ordered Hf0.5Zr0.5S1.5Se0.5 [Pm], -2% uniaxial strain parallel to [001]
functional: DSH
theoretical band gap: 1.6 eV

GaNb3O9 [Pmc21]
functional: DFT-r2SCAN
mean electron mass: 1.50 electron masses

Sc(BF4)3 [P63/m]
functional: r2SCAN shifted to the HSE06 gap
onset of direct absorption at 1 per μm: 7.90 eV
theoretical onset above band gap: 0.04 eV
onset of direct absorption at 10 per μm: 7.97 eV
direct absorption at 589 nm: 0.00 per μm
efficiency of an ideal solar cell 0.5 μm thick by direct absorption: 0.0 %

PdCu2 [I4/mmm]
functional: DFT-r2SCAN
permittivity at 633 nm (ε1): -9.4
permittivity at 633 nm (ε2): 16

ordered In0.875Ga0.125P [F-43m], electrons in the conduction band
functional: r2SCAN + spin-orbit coupling
highest power factor over relaxation time (300 K): 1.2 ×10¹⁰ W/(m K² s)
highest power factor over relaxation time (600 K): 3.1 ×10¹⁰ W/(m K² s)
highest power factor over relaxation time (900 K): 8.3 ×10¹⁰ W/(m K² s)

Ir3Ge7 [Im-3m]
functional: DFT-r2SCAN
shear modulus: 100 GPa
Young's modulus: 249 GPa

TiWP2 [P-3m1]
functional: DFT-r2SCAN
field gradient Vzz (P): -1.12 ×10²¹ V/m²
field gradient's asymmetry (P): 0.00

A-site-ordered spinel LiFeCr4O8
functional: r2SCAN+U
electrons per atom (filled shells, Fe 3d): 5.7
band centre from the valence band top (filled shells, Fe 3d): -6.49 eV
electrons per atom (filled shells, Cr 3d): 4.1
band centre from the valence band top (filled shells, Cr 3d): -2.36 eV
electrons per atom (filled shells, O 2p): 5.1
band centre from the valence band top (filled shells, O 2p): -3.83 eV

AuAsS [Pca21], p-type transport
functional: HSE06 + spin-orbit coupling
Seebeck coefficient at 600 K (doping 1e+18 per cm³): 637 μV/K
Seebeck coefficient at 600 K (doping 1e+19 per cm³): 440 μV/K
Seebeck coefficient at 600 K (doping 1e+20 per cm³): 246 μV/K
Seebeck coefficient at 600 K (doping 1e+21 per cm³): 77 μV/K

amorphous Sr0.8Nb0.2O1.3 on GaN
functional: r2SCAN with hybrid band edges
remark: a learned potential made the glass; this method failed a lab check: barrier for electrons
electron barrier: 1.534 eV

GePb5C2 [Pm]
functional: DFT-r2SCAN
theoretical band gap: 0.0 eV

TiMoN2 (110) surface [P4/mmm], TiMoN2 termination above TiMoN2
functional: DFT-r2SCAN
outer atoms move out from slab middle (Mo): -0.16 Å
outer atoms move out from slab middle (Ti): -0.12 Å

Ag3AsS3 [R3c]
functional: DFT-r2SCAN
electron density of states mass: 1.1 m_e
effective density of conduction states at 300 K: 2.9e+19 per cm³
distance to the next conduction band: 0.46 eV
hole mass: 0.57 m_e
hole density of states mass: 0.60 m_e
effective density of valence states at 300 K: 1.2e+19 per cm³

K2MnHf3S8 [R3m]
functional: DFT-HSE06
theoretical band gap: 1.8 eV

Mg2CuGa [Cmcm]
functional: DFT-r2SCAN
reflectance (450 nm): 72 %
reflectance (550 nm): 68 %
reflectance (633 nm): 66 %
reflectance (650 nm): 67 %

LiAlGeS4 [I-4]
functional: DFT-HSE06
theoretical band gap: 3.8 eV

LaSc3As4S4 [Pm]
functional: TASK
hole mass (harmonic mean over directions): 0.442 m_e

LuNi2 Laves phase, neutral Ni monovacancy (V_Ni), Ni-rich limit
functional: DFT-r2SCAN
unrelaxed formation energy: 2.31 eV
change of net moment: 0.0 μB

NbTe2, In atom occupying a Nb lattice site (In_Nb) in a sheet, sublattice concentration 1/12
functional: r2SCAN+rVV10
work function: 5.2 eV

TaMn2S6 [C2/m], ferromagnetic (010) planes stacked antiferromagnetically
functional: r2SCAN+D3(BJ)
volume: 19 Å³ per atom

ordered Sc0.5Ga0.25Al0.25N [P4/mmm], external pressure of 5 GPa
functional: M08-HX
theoretical smallest direct gap: 4.755 eV

LiBi2Te4 [R-3m], (10-14) surface
functional: r2SCAN+rVV10
surface energy: 0.3 J/m²

monoclinic Y2MoO6
functional: DFT-r2SCAN
shear modulus: 57.2 GPa
Young's modulus: 149 GPa
Poisson ratio: 0.30
density: 5.35 g/cm³
hydrostatic bulk modulus: 124 GPa
universal anisotropy index: 0.49

K2NaFeO3 [Cmme], As substituting for O (next to 1 Fe), 1 in 12
functional: AM05
remark: doubtful: it includes the strain energy of another functional's geometry
substitution energy: 4.2 eV